Compound	Space group	Functional	Result
NaPS3	R3c	r2SCAN+rVV10	unit cell volume (hexagonal axes, Z = 6) 746.7 Å³
ordered ZnSi$_{0.25}$Ge$_{0.75}$N$_2$	P1, #1	DFT (PBEsol)	unit cell volume 176.9 Å³; number of atoms in the cell 16
Ag$_8$Zn$_3$Si$_2$	I$\bar{4}$3m, #217	DFT (r2SCAN)	unit cell volume 850.7 Å³; number of atoms in the cell 52
C14 TaCo$_2$	P6$_3$/mmc, #194	EAM (force field)	unit cell volume (12 atoms) 156.2 Å³
Ba2SrP2O6	C2/m	SevenNet-0 (machine-learned potential)	unit cell volume (22 atoms) 381.9 Å³
TlRhSnBr$_6$	C2, #5	vdW-DF-cx	unit cell volume (18 atoms) 515.2 Å³
Ru2Al3	P-3m1	r2SCAN-L	unit cell volume (5 atoms) 77.05 Å³
Ti3VC2P2	P-3m1	HSEsol	unit cell volume (16 atoms) 186.6 Å³